Formula; Space group; Method; Result
Tl3Tb2YTe6; C2/m; r²SCAN+rVV10; "electron mass (along a) 0.40 m_e; electron mass (along b) 0.40 m_e; electron mass (normal to the ab plane) 5.2 m_e"
RbVOF3; Pbam; r²SCAN+U; electron mass (along c) 3.0 m_e
Sb2O(SO4)2; P41212; r2SCAN meta-GGA; "electron mass (in the ab plane) 2.4 m_e; electron mass (along c) 16 m_e"
Ba2Se3; Cmc21; r²SCAN+rVV10; "electron mass (along b) 0.15 m_e; electron mass (along c) 3.8 m_e"